With r²SCAN, we obtain for the (100) surface of Sr21Bi8Br18 (space group Fm-3m) (remark: may be polar) a surface energy per unit area of 0.29 J/m². With r²SCAN+rVV10, we obtain for the cubic NaMg$_4$Ag$_3$Sb$_4$ (100) surface (space group P-43m) a surface energy per unit area of 0.67 J/m². Calculations on the monoclinic Sr$_2$CaWO$_6$ (10-1) surface (terminated by O over O and O) with r²SCAN yield a surface energy per unit area of 1.20 J/m². Calculations on the orthorhombic Cr$_4$N (010) surface (space group Fdd2) (d$_{slab}$ = 9.2 Å) with HISS (remark: doubtful: it includes the strain energy of another functional's geometry) yield a surface energy per unit area of 2.42 J/m². With r²SCAN, we obtain for the cubic WRe$_7$ (111) surface (space group Fm-3m) a surface energy per unit area of 2.81 J/m². Calculations on the tetragonal Fe$_6$AlGe (112) surface (space group P4/mmm) with r²SCAN yield a surface energy per unit area of 1.98 J/m². Calculations on the tetragonal BaPr$_2$CuO$_5$ (101) surface (space group P4/mbm) with r²SCAN+rVV10 yield a surface energy per unit area of 1.29 J/m². Calculations on the tetragonal Hg$_2$GeSiSb$_4$ (114) surface (space group I-4) with r²SCAN+rVV10 yield a surface energy per unit area of 0.55 J/m². With GGA-PBEsol, we obtain for the (11-20) surface of HfTaNb (space group P3m1) (4.7 Å film) a surface energy per unit area of 2.18 J/m². With r²SCAN+rVV10, we obtain for the rhombohedral Sr$_{14}$Sn$_3$As$_{12}$ (10-11) surface (space group R3) a surface energy per unit area of 0.82 J/m². Calculations on the (001) surface of SrBi2O4 (space group C2/m) with r²SCAN+U yield a surface energy per unit area of 0.05 J/m². With r²SCAN, we obtain for the tetragonal Fe$_3$Rh (114) surface (space group P4/mmm) a surface energy per unit area of 2.62 J/m². Calculations on the monoclinic Ge$_5$SbTe$_7$ (001) surface (space group Cm) with r²SCAN+rVV10 yield a surface energy per unit area of 0.23 J/m². With r²SCAN, we obtain for the cubic YB$_6$ (111) surface (space group Pm-3m) (terminated by 3 B over Y) a surface energy per unit area of 1.42 J/m². With GGA-PBEsol, we obtain for the tetragonal SrPd$_2$InSi (100) surface (space group P4/nmm) (d$_{slab}$ = 6.5 Å) a surface energy per unit area of 0.98 J/m². With r²SCAN, we obtain for the (100) surface of Ti5Al11 (space group C2/m) a surface energy per unit area of 1.40 J/m².